Calculated properties

NbO₂I [#62] | r2SCAN+rVV10 | distance to the convex hull: 0.0 meV atom⁻¹ | atomization energy per atom: 5.71 eV per atom | calculated density: 5.42 g cm⁻³ | formation energy with SOC: -2.230 eV per atom
Sr5Si2As6 [Pbam] | r2SCAN+rVV10 | distance to the convex hull: 49 meV atom⁻¹ | atomization energy per atom: 3.96 eV per atom | calculated density: 4.51 g cm⁻³
CsRbK₂Sb₂O₅ [#8] | r2SCAN meta-GGA | distance to the convex hull: 21 meV atom⁻¹ | atomization energy per atom: 3.68 eV per atom | calculated density: 3.95 g cm⁻³ | formation energy with SOC: -1.640 eV per atom
LiTiCoH6 [F-43m] | r2SCAN meta-GGA | distance to the convex hull: 46 meV atom⁻¹ | atomization energy per atom: 3.06 eV per atom | calculated density: 3.32 g cm⁻³
KOsTeO₆ [#149] | r2SCAN meta-GGA | distance to the convex hull: 3 meV atom⁻¹ | atomization energy per atom: 4.44 eV per atom | calculated density: 5.34 g cm⁻³ | formation energy with SOC: -1.291 eV per atom
Li2CaSiS4 [I-42m] | r2SCAN meta-GGA | distance to the convex hull: 9 meV atom⁻¹ | atomization energy per atom: 4.24 eV per atom | calculated density: 2.26 g cm⁻³
TlPuTeO₆ [#46] | r2SCAN+U | distance to the convex hull: 96 meV atom⁻¹ | calculated density: 7.22 g cm⁻³
Pa(SO4)2F [P-3m1] | r2SCAN meta-GGA | distance to the convex hull: 0.0 meV atom⁻¹ | atomization energy per atom: 5.18 eV per atom | calculated density: 5.04 g cm⁻³ | formation energy with SOC: -2.196 eV per atom